alpha-GeTe, -0.5% biaxial strain in the (0001) plane by r2SCAN meta-GGA → calculated smallest direct gap 0.871 eV
RaAgO2 (space group P4/mmm) by r2SCAN meta-GGA → interband ε2 (0.5 eV) 0.00, interband ε2 (0.75 eV) 0.16, interband ε2 (1 eV) 0.70, interband ε2 (1.25 eV) 0.96, interband ε2 (1.5 eV) 1.1, interband ε2 (2 eV) 0.92
BaNb2O6 (space group C2221) by r2SCAN shifted to the HSE06 gap → refractive index at long wavelengths 2.16, electronic permittivity 4.67, refractive index at 589 nm 2.22, birefringence at long wavelengths 0.079, birefringence at 589 nm 0.090, Abbe number 25
La2AgP2O (space group C2/m), Cd substituting for Ag, 1 in 6 by HSE06 hybrid DFT (remark: doubtful: it includes the strain energy of another functional's geometry) → substitution energy 0.6 eV
Pb2CdI6 (space group P-31m) by r2SCAN+rVV10 → formation energy -0.7 eV/atom
RbSmSe<sub>2</sub> (space group #166), electron carriers by HSE06 hybrid DFT → Seebeck coefficient at 900 K (doping 1e+18 per cm³) -673 μV/K, Seebeck coefficient at 900 K (doping 1e+19 per cm³) -475 μV/K, Seebeck coefficient at 900 K (doping 1e+20 per cm³) -280 μV/K, Seebeck coefficient at 900 K (doping 1e+21 per cm³) -113 μV/K
Ti<sub>2</sub>Ta<sub>3</sub>Al<sub>3</sub> (space group #47) by r2SCAN meta-GGA → reflectance (450 nm) 50 %, reflectance (550 nm) 54 %, reflectance (633 nm) 57 %, reflectance (650 nm) 58 %
Im-3m Nb (111)/P6<sub>3</sub>/mmc BaAgSb (11-20) interface, coincidence cell 3 by r2SCAN+rVV10 with HSE06 band edges (remark: this method failed a lab check: a barrier's change between two metals on one substrate) → electron barrier 0.368 eV, hole barrier -0.0131 eV